monoclinic gallia, F_O–O_i center by PBE0 (remark: the host may rearrange around F_O–O_i(+2); the host may rearrange around F_O–O_i(+1)) -> transition level ε(2+/+) measured from the VBM 1.47 eV
MgBe2S3 (space group Cc), Ho_Mg by r²SCAN with HSE06 band edges (remark: further charges may be stable; 4f levels left out) -> transition level ε(+/0) measured from the VBM 3.40 eV, transition level ε(+/0) measured down from the CBM 0.72 eV